- ordered Ta₁.₅Nb₁.₅W in Imm2: r2SCAN mean density of states in a window of roughly ±0.2 eV centred on E_F 1.038 states/eV per atom
- Tl1 Y3 in Pm3̄m, -1.5% biaxial strain parallel to (111): HSE06 mean density of states in a window of roughly ±0.2 eV centred on E_F 1.298 states/eV per atom, mean Fermi speed 2.616 10⁵ m/s, ΔE vs. the undeformed cell 3.862 meV/atom, average in-plane normal stress (+ tensile, − compressive) -1.359 GPa
- CuAg in P21/m: PBEsol mean density of states in a window of roughly ±0.2 eV centred on E_F 0.299 states/eV per atom, mean Fermi speed 9.934 10⁵ m/s, polycrystalline shear modulus in the Voigt-Reuss-Hill approximation 27.91 GPa, E_Hill 78.43 GPa, Poisson's ratio ν_H in the Hill approximation 0.405, longitudinal wave velocity of the polycrystalline aggregate 4.157 km s⁻¹
- NiOBr in Pmmn, on the lattice of TiOBr: r2SCAN mean density of states in a window of roughly ±0.2 eV centred on E_F 0.435 states/eV per atom, electron spin polarization in an energy window around E_F 98.17 %, max. atomic spin moment m_s 1.081 Bohr magnetons
- Ca1 In4 Zn2 in I4/mmm: r²SCAN+SOC mean density of states in a window of roughly ±0.2 eV centred on E_F 0.281 states/eV per atom
- Os1 Pt3 Si4 Y2 in P4̄m2, -1.2% biaxial strain parallel to (001): r²SCAN-L mean density of states in a window of roughly ±0.2 eV centred on E_F 0.317 states/eV per atom
- Co4 Mn1 Y1 in F4̄3m: PBEsol mean density of states in a window of roughly ±0.2 eV centred on E_F 1.149 states/eV per atom, electron spin polarization in an energy window around E_F -73.65 %, max. atomic spin moment m_s 3.640 Bohr magnetons
- Ni2InBi in P4mm: LDA mean density of states in a window of roughly ±0.2 eV centred on E_F 0.436 states/eV per atom, mean Fermi speed 5.259 10⁵ m/s
- As1 In2 N1 in P3m1, -1.5% biaxial strain parallel to (101̄0): r2SCAN mean density of states in a window of roughly ±0.2 eV centred on E_F 0.142 states/eV per atom, Drude ħω_p (rms average over x, y and z) 1.955 eV, orientationally averaged ρλ figure of merit 59.36 10⁻¹⁶ Ω m², ΔE vs. the undeformed cell 4.052 meV/atom, average in-plane normal stress (+ tensile, − compressive) -1.977 GPa
- Al3 Cu3 Mo1 Nb1 in P4mm: LDA mean density of states in a window of roughly ±0.2 eV centred on E_F 0.658 states/eV per atom
- RbHgBr3 in Pm-3m: optB88-vdW mean density of states in a window of roughly ±0.2 eV centred on E_F 0.163 states/eV per atom, polycrystalline shear modulus in the Voigt-Reuss-Hill approximation 10.71 GPa, E_Hill 28.81 GPa, elastic constant C11 56.56 GPa, elastic constant C12 18.18 GPa, elastic constant C44 7.10 GPa
- Al2 In1 Zn2(100) surface in I4/mmm, thickness t = 5.9 Å: PBEsol mean density of states in a window of roughly ±0.2 eV centred on E_F 0.537 states/eV per atom
- Mo7 Ti1 in P4/mmm: r²SCAN+D3(BJ)-ATM mean density of states in a window of roughly ±0.2 eV centred on E_F 0.490 states/eV per atom
- Ti8Re in I4/mmm: HSE12s mean density of states in a window of roughly ±0.2 eV centred on E_F 1.387 states/eV per atom
- B1 Co6 Ge2 in P6̄2m: MVS mean density of states in a window of roughly ±0.2 eV centred on E_F 0.960 states/eV per atom, electron spin polarization in an energy window around E_F -76.35 %, max. atomic spin moment m_s 1.382 Bohr magnetons
- Bi1 S3 Sb1 in C2/m: PBEsol mean density of states in a window of roughly ±0.2 eV centred on E_F 0.215 states/eV per atom